Calculated properties

crystal & space group & system & method & remark & result \\
\hline
YSc3Mg4 & P4/mmm & - & r2SCAN meta-GGA & - & occupation n_4d per Y atom 2.7; EF-referenced center of mass of the occupied Y 4d partial DOS -1.09 eV; occupation n_3d per Sc atom 2.0; EF-referenced center of mass of the occupied Sc 3d partial DOS -0.87 eV \\
Ga4Sb3As & I-42m & (101) surface, ending in half a plane of Sb over Ga & r2SCAN+rVV10 & - & outward relaxation of surface Sb atoms relative to the slab center -0.13 Å \\
BaUTe6 & P21/c & - & r2SCAN+rVV10 & - & calculated direct band gap 0.30 eV; calculated E_gap with SO coupling 0.29 eV \\
Au3Ag4 & Immm & +0.75% uniaxial strain along [100] & SevenNet-l3i5 (machine-learned potential) & - & atomic volume 18.1 A^3/atom \\
Ba3CuU2S9 & Cm & - & r2SCAN+rVV10 & - & VBM offset between the two spin channels 0.03 eV; opposite-spin conduction band edge above the CBM 0.77 eV \\
Ba4RhAu & C2/c & - & r2SCAN+rVV10 & - & minimum Ba–Rh interatomic distance 2.85 Å; minimum Ba–Au interatomic distance 3.21 Å \\
TaCu2Pd & Pmmn & - & r2SCAN meta-GGA & - & atomic volume 13.9 A^3/atom \\
InPS2 & R-3m & - & r2SCAN meta-GGA & - & density of states within about 0.2 eV of the Fermi energy 0.232 states/eV per atom; mean Fermi speed 6.748 10⁵ m/s \\
Ir5Sn2 & P4/mmm & - & HISS & doubtful: it relaxed to a cell whose proportions differ from the given one's by over 8%; without LO-TO splitting & ω_max(Γ) 228 cm⁻¹ \\
HfZr4Se7Te3 & P3m1 & Bi_Zr center (site 1 of 4), 8.33% Bi doping & rVV10 & doubtful: the average over energy may be far from the value at the Fermi level itself, and can even change the other way & density of states within about 0.4 eV of the Fermi energy 0.257 states/eV per atom \\
C18H18Cu3N18Na2O6 & P-1 & - & r2SCAN+rVV10 & - & exfoliation energy 14.1 meV/Å²; E_exf per atom 16 meV/atom; depth of the monolayer valence band maximum below the vacuum level 5.34 eV; depth of the monolayer conduction band minimum below the vacuum level 4.31 eV \\
Mg3Zn2O5 & I4/mmm & at 6 GPa & PET-OMat-S (machine-learned potential) & - & mean κ_lat (T = 300 K) 13.27 W/mK; phonon thermal conductivity perpendicular to the c-axis at 300 K 14.88 W/mK; average κL at 300 K (isotopically pure) 13.59 W/mK \\
SrLaZnIn & F-43m & - & r2SCAN meta-GGA & - & minimum La–Zn interatomic distance 3.40 Å; minimum Sr–In interatomic distance 3.40 Å; minimum Sr–Zn interatomic distance 3.40 Å \\
AgAl4Si & I41/amd & - & r2SCAN meta-GGA & - & ρ_calc 3.694 g/cc; avg. NN distance rNN 2.608 Å; lattice parameter a 6.040 Å; lattice parameter c 12.02 Å; mean distance between the silver site and the 8 closest atoms 2.615 Å \\
GeSeS & P21/c & gap: HSE06 & r2SCAN with the gap of HSE06, with independent particles & - & film thickness required to reach an optical density of 3 at 193 nm 68 nm; film n at 193 nm 2.39; 193 nm k value of the film 1.52 \\
NaLi2BrI2 & I4/mmm & at 4 GPa & r2SCAN+D3(BJ) & - & frequency of the lowest Γ-point optical mode (negative values denote imaginary frequencies) 51.29 cm⁻¹; mean high-frequency relative permittivity 3.751; isotropically averaged refractive index n(λ → ∞) 1.937; birefringence (ne − no) -0.024 \\
ZnMoN2 & P63/mmc & holes & HSE06+SOC & - & maximum PF/τ at 300 K 3.3 ×10¹⁰ W/(m K² s); maximum PF/τ at 600 K 11 ×10¹⁰ W/(m K² s) \\
La2SnS5 & Pbam & - & r2SCAN+SOC & The undoped crystal's own electrons and holes change the coefficient by 10 μV/K or more up to 10¹⁸ per cm³ at 300 K, up to 10¹⁹ at 600 K and up to 10²⁰ at 900 K, and the second set's often at heavier doping and lower temperature too. Those values, of which some even have their sign reversed, hang on the gap, and on giving electrons and holes the same relaxation time. r2SCAN usually makes a gap too narrow. HSE06 gives these bands a gap of 0.60 eV & conductivity-to-relaxation-time ratio (undoped, a direction, 300 K) 0.030 ×10¹⁸ per Ω m s; conductivity-to-relaxation-time ratio (undoped, a direction, 600 K) 0.51 ×10¹⁸ per Ω m s; conductivity-to-relaxation-time ratio (undoped, a direction, 900 K) 1.5 ×10¹⁸ per Ω m s; intrinsic b-axis conductivity per unit relaxation time (σb/τ) at T = 300 K 0.022 ×10¹⁸ per Ω m s; intrinsic b-axis conductivity per unit relaxation time (σb/τ) at T = 600 K 0.43 ×10¹⁸ per Ω m s; intrinsic b-axis conductivity per unit relaxation time (σb/τ) at T = 900 K 1.4 ×10¹⁸ per Ω m s \\
Pd(001) on GaN(10−10) & - & - & r2SCAN+rVV10 & this method failed its lab check & interfacial cleavage energy 2.63 J/m2; work of adhesion (capped at twice the metal surface energy) 2.63 J/m2; contact angle 75 ° \\
WMo3Se3Te5 & P3m1 & -3% isotropic strain within the (0001) plane & rev-vdW-DF2 & - & ε⊥ (normal to the (0001) plane) 1.528 % \\
Sr4AlRuO8 & Cmmm & (010) face, terminated by 2 O over 2 Sr & r2SCAN meta-GGA & - & surface energy per unit area 0.73 J/m2 \\
Ag3Zn5 & Cmmm & (110) face, terminated by Ag over Zn and, on the other side, terminated by AgZn over Ag & r2SCAN meta-GGA & - & γ_avg 0.92 J/m2; mean direction-averaged surface stress (tensile positive) 0.4 N/m \\
Y3ZrN4 & Cmmm & - & r2SCAN meta-GGA & - & minimum Zr–N interatomic distance 2.31 Å; minimum Y–N interatomic distance 2.40 Å \\
Hf2Ti4Ga3C3 & C2/c & - & r2SCAN meta-GGA & - & EF-referenced center of mass of the occupied Ga 4p partial DOS -2.82 eV; occupation n_2p per C atom 3.3; EF-referenced center of mass of the occupied C 2p partial DOS -3.55 eV \\